PuLi5O6 [C2/m] / r²SCAN shifted to the HSE06 gap / refractive index n for 589 nm light polarised almost normal to the a–b plane 2.24 / n (E ∥ b, λ = 589 nm) 2.25 / index of refraction at 589 nm along a principal axis tilted 3° from a 2.26
RbSbS2 [P-1] / r²SCAN+rVV10 shifted to the HSE06 gap / index of refraction at 589 nm along a principal axis tilted 12° from a 2.38 / refractive index for 589 nm light polarised at an angle of 16° to the b-axis 2.41 / refractive index n for 589 nm light polarised at 13° to the c axis 2.98
RbBiCu2Cl6 [R-3] / r²SCAN+rVV10 shifted to the HSE06 gap / no(589 nm) 1.99 / refractive index for 589 nm light polarised parallel to the c-axis 1.81
NpCs2I5Br [I4mm] / r²SCAN+rVV10 shifted to the HSE06 gap / no(589 nm) 2.18 / refractive index for 589 nm light polarised parallel to the c-axis 2.16
V4Mn5O12 [C2/c] / r²SCAN+U shifted to the HSE06 gap / n (E ∥ b, λ = 589 nm) 2.51 / refractive index n for 589 nm light polarised almost normal to the a–b plane 2.70 / index of refraction at 589 nm along a principal axis tilted 3° from a 2.91
V2Bi4O11 [P1] / r²SCAN shifted to the HSE06 gap / refractive index n for 589 nm light polarised at 23° to the c axis 2.13 / n(589 nm, E nearly ⊥ ac) 2.15 / index of refraction at 589 nm along a principal axis tilted 37° from a 2.23
VSnSrF6 [P-31c] / r²SCAN+U shifted to the HSE06 gap / no(589 nm) 1.71 / refractive index for 589 nm light polarised parallel to the c-axis 1.70
NaSe2 [I-42d] / r²SCAN+rVV10 shifted to the HSE06 gap / no(589 nm) 3.33 / refractive index for 589 nm light polarised parallel to the c-axis 2.65
MnScInS3 [Cmcm] / r²SCAN shifted to the HSE06 gap / refractive index for 589 nm light polarised parallel to the a-axis 3.28 / n (E ∥ b, λ = 589 nm) 3.28 / refractive index for 589 nm light polarised parallel to the c-axis 3.22
RbUO3F [P21/m] / r²SCAN shifted to the HSE06 gap with spin–orbit coupling / refractive index n for 589 nm light polarised at 58° to the c axis 1.90 / n (E ∥ b, λ = 589 nm) 1.92 / index of refraction at 589 nm along a principal axis tilted 21° from a 1.95
SnP4O12 [Pbcn] / r²SCAN shifted to the HSE06 gap / refractive index for 589 nm light polarised parallel to the a-axis 1.56 / n (E ∥ b, λ = 589 nm) 1.56 / refractive index for 589 nm light polarised parallel to the c-axis 1.59
ScCoO3 [Pnma] / r²SCAN+U shifted to the HSE06 gap / refractive index for 589 nm light polarised parallel to the a-axis 2.51 / n (E ∥ b, λ = 589 nm) 2.46 / refractive index for 589 nm light polarised parallel to the c-axis 2.45